## C2Sc3Se2Zr [P3m1, no. 156]
DFT-r2SCAN results
number of electrons in occupied 3d states per Sc atom: 1.7
centroid of the occupied Sc 3d PDOS (EF = 0): -3.04 eV
number of electrons in occupied 4d states per Zr atom: 2.8
number of electrons in occupied 2p states per C atom: 3.5
centroid of the occupied C 2p PDOS (EF = 0): -2.50 eV
number of electrons in occupied 4p states per Se atom: 4.7

## half-Heusler GePtTi (1 1 1), top layer Ge, then Pt, from the bulk band edges
DFT-r2SCAN results
VBM depth below vacuum: 5.1 eV

## GdLiPdSn [F-43m, no. 216]
DFT-r2SCAN results
effective mass of electrons: 0.59 m_e

## HgBe2Te3 [I-4m2]
DFT-HSE06 results
computed band-gap energy: 1.9 eV

## Tl3BiS3 [P21/m]
r2SCAN+rVV10 shifted to the HSE06 gap results
computed energy difference ΔE (absorption onset minus band gap): 0.23 eV
direct absorption onset at α = 10 μm⁻¹: 2.23 eV
direct optical absorption coefficient α at λ = 589 nm: 6.5 per μm
η_max of an ideal 0.5 μm thick solar cell (direct transitions only): 26.1 %

## Ir3NiY2 [R-3m, no. 166]
DFT-r2SCAN results
plasma frequency: 3.51 eV
Fermi velocity vF (rms): 3.52 ×10⁵ m/s
λ × ρ0: 14.8 ×10⁻¹⁶ Ω m²
plasma frequency along the direction where it is lowest: 3.45 eV
plasma frequency along the direction where it is highest: 3.63 eV
ρλ along the most favorable axis: 13.8 ×10⁻¹⁶ Ω m²

## As2CrCuSr [I-4m2, no. 119]
DFT-r2SCAN results
computed band gap of the insulating spin channel: 0.83 eV

## Ba2O6PbTl [Pmna, no. 53]
r2SCAN+rVV10, from the Fermi surface results
directionally averaged Drude plasma energy: 2.30 eV

## VMo4Ir5 [P4/mmm]
vdW-DF-cx results
mean density of states in a window of roughly ±0.2 eV centred on EF: 0.703 states/eV per atom

## Ca2NiRh3Sn4 [P-4m2, no. 115]
DFT-r2SCAN results
number of electrons in occupied 5p states per Sn atom: 2.9
centroid of the occupied Sn 5p PDOS (EF = 0): -3.15 eV

## Y4Ni3Ir [Pmm2]
DFT-r2SCAN results
shear modulus μ: 27.9 GPa
Young modulus: 75.7 GPa
Poisson ratio: 0.36
crystal density: 7.33 g cm⁻³
bulk modulus (K): 87.5 GPa
elastic anisotropy index Aᵁ: 0.61

## Ga3N3OZn [P1, no. 1]
DFT-r2SCAN results
shear modulus μ: 91.4 GPa
Young modulus: 235 GPa
Poisson ratio: 0.28
crystal density: 6.00 g cm⁻³
bulk modulus (K): 180 GPa
elastic anisotropy index Aᵁ: 0.14

## CaSb2Zn2 [P-3m1, no. 164], Al at the Zn position, in the growth that favours it most
r2SCAN+rVV10 with HSE06 band edges results
remark: further charges may be stable
defect formation energy ΔHD,q (q = +1, EF = EV): 0.35 eV
defect formation energy ΔHD,q (q = 0, EF = EV): 0.85 eV

## Ti2Fe3Al [P4/mmm], on the lattice of V2Fe3Al
DFT (LDA) results
remark: doubtful: the average over energy may be far from the value at the Fermi level itself, and can even change the other way
mean density of states in a window of roughly ±0.2 eV centred on EF: 0.809 states/eV per atom

## AlIn2MgSr [I-4m2, no. 119]
DFT-r2SCAN results
shear modulus μ: 33.1 GPa
Young modulus: 79.9 GPa
Poisson ratio: 0.21
crystal density: 4.66 g cm⁻³
bulk modulus (K): 45.5 GPa
elastic anisotropy index Aᵁ: 0.08

## Mg3ZnSi2O8 [Cm], +3% uniaxial strain along [001], other dimensions held
DFT-PBEsol results
remark: without LO-TO splitting
ω_max(Γ): 812 cm^-1

## C20H14N2O2 [P-1, no. 2], S at the O position, site 2i at 0.41 0.47 0.73, in equilibrium with the phases into which the crystal would decompose
r2SCAN+rVV10 with HSE06 band edges results
formation energy for EF in the middle of the band gap: 0.49 eV

## CaIrN [P42/mmc]
DFT-HSE06 results
remark: doubtful: it relaxed to a cell whose proportions differ from the given one's by over 8%
incompressibility: 127 GPa

## Si2Te [Cmcm, no. 63], at 600 K
r2SCAN+rVV10 results
median MFP of heat-carrying phonons: 16 nm
κ-weighted median phonon speed: 2.4 km s⁻¹
median lifetime of heat-carrying phonons: 6.0 ps

## Al2Ga2N3P [P3m1, no. 156], +1.6% biaxial strain in the (0001) plane
DFT-HSE06 results
V/N: 13 A^3/atom

## DyMoO6Pa [P42nm, no. 102]
r2SCAN shifted to the HSE06 gap results
remark: 4f levels left out
computed energy difference ΔE (absorption onset minus band gap): 0.06 eV
direct absorption onset at α = 10 μm⁻¹: 1.97 eV
direct optical absorption coefficient α at λ = 589 nm: 13 per μm
η_max of an ideal 0.5 μm thick solar cell (direct transitions only): 18.7 %

## FePd2 [I4/mmm, no. 139]
DFT-r2SCAN results
E_form: -0.2 eV atom⁻¹

## AgCu5Pd2 [I4/mmm, no. 139]
DFT-r2SCAN results
ρ × λ (worst axis): 10.2 ×10⁻¹⁶ Ω m²

## C4NbSc4 [C2/m, no. 12]
DFT-r2SCAN results
V/N: 14 A^3/atom